Calculated properties

* Fr2TlF4 (francium thallium fluoride) (I4/mmm, no. 139): r²SCAN daylight transmission at 10 nm thickness 99 %, width of the energy range where the principal components of Re ε differ in sign 1.23 eV, absorptive part ε2 of the interband dielectric function averaged from 800 to 2500 nm 0.00
* Hf2Ti3Pt intermetallic (R-3m, no. 166): PET-OMAD-S (machine-learned potential) mean atomic volume 17.7 A^3/atom
* magnesite (magnesium carbonate), Sc_{Mg} center: r2SCAN with HSE06 band edges no. of unpaired e⁻ (charge +1) 0.00, no. of unpaired e⁻ (charge 0) 1, no. of unpaired e⁻ (charge -1) 0.00, no. of unpaired e⁻ (charge -2) 1, no. of unpaired e⁻ (charge -3) 0.00
* amorphous hafnium yttrium oxide (Y/(Hf+Y) = 0.15): r2SCAN+rVV10 (remark: a learned potential made the glass; this method failed its lab check; its conductivities tend to be low) Allen-Feldman thermal conductivity at 600 K 0.996 W/(m K)
* GeSe1.938O0.062 (I-42d), random alloy: HSE06 theoretical bandgap 2.42 eV
* C7H13Cl2Mo2NO6 (P-1): r2SCAN+rVV10 N 2p PDOS per atom integrated over occupied states 2.8, occupied N 2p band center relative to the valence band maximum -6.66 eV, H 1s PDOS per atom integrated over occupied states 0.6, occupied H 1s band center relative to the valence band maximum -5.98 eV, Mo 4d PDOS per atom integrated over occupied states 3.7, occupied Mo 4d band center relative to the valence band maximum -4.24 eV
* BaCaMgSb2 (Cmc21): r2SCAN and r2SCAN+rVV10 (remark: signs depend on the cell's orientation) ionic Pockels tensor component r33^ion 1.62 pm/V, ionic Pockels tensor component r51^ion 0.10 pm/V, ionic Pockels tensor component r13^ion -0.27 pm/V, ionic Pockels tensor component r42^ion -0.31 pm/V, ionic Pockels tensor component r23^ion -0.24 pm/V
* Ba2TaO5 (barium tantalum oxide) (Pnma, no. 62): r²SCAN average Bader volume per Ba atom 23.3 Å3, average Bader volume per Ta atom 9.3 Å3, average Bader volume per O atom 14.5 Å3
* RbPbIrBr6 (P-31c): r2SCAN+rVV10 electric field gradient Vzz at Rb -0.93 ×10²¹ V/m², EFG asymmetry parameter η at the Rb site 0.00, modulus of the rubidium nuclear quadrupole coupling e²Qq/h 3.01 MHz, Rb NQR frequency ν_NQR (highest line) 1.51 MHz, electric field gradient Vzz at Pb 14.6 ×10²¹ V/m², EFG asymmetry parameter η at the Pb site 0.00
* SrSnSSe (Pmm2, no. 25): LDA Voigt–Reuss–Hill shear modulus 23.20 GPa, aggregate Young's modulus Y (VRH) 59.99 GPa, Poisson's ratio from the Hill-averaged bulk and shear moduli 0.293, vL (polycrystal) 3.985 km/s, polycrystalline shear wave velocity 2.156 km/s
* La2NiCdO6 (lanthanum nickel cadmium oxide) (R-3, no. 148): CHGNet 0.3.0 (machine-learned potential) mean atomic volume 12.9 A^3/atom
* yttrium fluoride (P6_3/m, no. 176), V_{F} center: DD-RSH-CAM (remark: further charges may be stable) E(1+/0) - E_VBM 10.26 eV, E_CBM - E(1+/0) 4.03 eV, E(0/1−) - E_VBM 11.31 eV, E_CBM - E(0/1−) 2.98 eV